Na₂LuCoF₇ in Imma | r2SCAN | magnetic moment: 0.00 μB per formula unit